Simulation summary

Crystal, Space group, Case, Theory, Remark, Result, experiment
CaMg₃Zn₃ intermetallic, P2₁/m, -, DFT (r2SCAN), -, electric field gradient (EFG) V_zz at calcium nuclei 1.14 ×10²¹ V/m²; quadrupole asymmetry parameter for calcium 0.28; size of the Ca NMR quadrupolar coupling C_Q 1.13 MHz; frequency of the uppermost Ca NQR line 0.240 MHz, -
hexagonal Tc(101̄0)/orthorhombic YGe(001) stack, -, -, r2SCAN+rVV10, -, work of separation 2.94 J m-2; shortest nearest-neighbour distance across the interface 2.57 Å; V_CPD 1.36 eV, -
calcium zinc fluoride CaZn₃F₈, Cm, -, DFT (r2SCAN), -, "m*_h,∥c 1.5 m0; hole effective mass along b 2.9 m0", -
LaAu₅Ga₂Sn intermetallic, P4/mmm, -, DFT (r2SCAN), -, shear elastic modulus 20.5 GPa; tensile modulus 57.5 GPa; Poisson's ratio ν 0.40; density 12.7 g/cm³; B 97.1 GPa; universal elastic anisotropy index 0.70, -
MnGa intermetallic, I4/mmm, -, DFT (r2SCAN), -, ρ × λ (worst axis) 18.5 ×10⁻¹⁶ Ω m², -
silver gold selenide AgAuSe₄, P2/c, -, DFT (r2SCAN), -, K_0 37 GPa, -
Y4Sb2PS, P2/m, -, r2SCAN+rVV10, -, N(E_F) with SOC 0.24 per eV per atom, -
CsCl-type MnRh, -, -, DFT (r2SCAN), -, Raman efficiency of the strongest peak 0 ×10⁻⁹ per cm per sr; Raman efficiency (total) 0 ×10⁻⁹ per cm per sr, -
Ge2SiO6, C2/c, holes, HSE06+SOC, "The holes are so heavy that they may hop rather than move in bands, which the calculation assumes", peak τ-scaled power factor σS²/τ at 300 K 17 ×10¹⁰ W/(m K² s); peak τ-scaled power factor σS²/τ at 600 K 21 ×10¹⁰ W/(m K² s); peak τ-scaled power factor σS²/τ at 900 K 21 ×10¹⁰ W/(m K² s), -
Ca₃SiO, Pnma, -, DFT (r2SCAN), -, formation energy from the elements -1.64 eV/atom, -
tungsten vanadium carbide W₃VC₄, Cmm2, -, revTPSS, -, density of electronic states g(E) within roughly 0.2 eV on either side of the Fermi level 0.409 states/eV per atom, -
HfPd₉Ga₂ intermetallic, P4/mmm, in the HfPd₉Sn₂ lattice, HISS, -, computed E_g 0.00 eV, -
francium gold oxide Fr₂AuO₂, I4/mmm, -, r2SCAN+rVV10, -, Au 5d partial density of states at the Fermi level per eV per Au atom 0.49; O 2p partial density of states at the Fermi level per eV per O atom 0.69, -
F-43m CdSe(110) on Fm-3m SnTe(110), -, -, r2SCAN+rVV10, -, work of separation 0.615 J m-2; shortest nearest-neighbour distance across the interface 2.91 Å; dipole potential step across the interface 0.215 eV, -
kawazulite (Te₂Bi₂Se), -, -, PBEsol+D3, -, formation energy from the elements -0.31 eV/atom, "formation enthalpy -112 kJ/mol, or -0.232 eV/atom"
calcium mercury oxide CaHgO₂, R3̄m, -, hybrid DFT (HSE06), -, total magnetic moment per atom 0.00 μB/atom, -
InSb with a Sc₀.₈Ba₀.₂O₁.₄ overlayer, -, -, dielectric-dependent PBE0, a learned potential made the glass; this method failed its lab check, computed insulator band gap 5.607 eV, -
barium magnesium phosphide Ba₂Mg₂P₃, C2/m, -, r2SCAN+rVV10, -, elastic constant C11 111 GPa; elastic constant C12 24.3 GPa; elastic constant C13 24.8 GPa; elastic constant C22 99.5 GPa; elastic constant C23 32.0 GPa; elastic constant C33 87.6 GPa, -
Cu2GeS2Te, Imm2, at 12 GPa, BEEF-vdW, -, average volume per atom 19.1 Å³/atom, -
Fd-3m Mg2GeO4(110) on I-43m Li3NbO4(110), -, -, r2SCAN+rVV10, -, work of separation 1.24 J m-2; shortest nearest-neighbour distance across the interface 1.82 Å; dipole potential step across the interface -0.525 eV, -
magnesium chromium vanadium sulfide MgCr₃VS₈, R3m, -, DFT (r2SCAN), -, average volume per atom 18.8 Å³/atom, -
Zn4TeSe3, I-42m, -, hybrid DFT (HSE06), -, computed min. direct gap 2.30 eV; computed electronic band gap E_g with SOC included 2.10 eV, -
C12H12CdCl2N2O2, P-1, -, r2SCAN+rVV10, -, electron band mass 2.70 m0, -
Be₈PbSn₇As₁₂P₄ (230) surface, P1, -, DFT (r2SCAN), may be polar, surface energy per unit area 0.87 J m-2, -